Calculated properties

NiCoSi4 (No. 59) by GGA-PBEsol => cell volume 151.8 Å³, number of atoms in the cell 12
paraelectric lithium niobate by MACE-MPA-0 (machine-learned potential) => cell volume (hexagonal axes) 334.9 Å³, number of atoms in the cell 30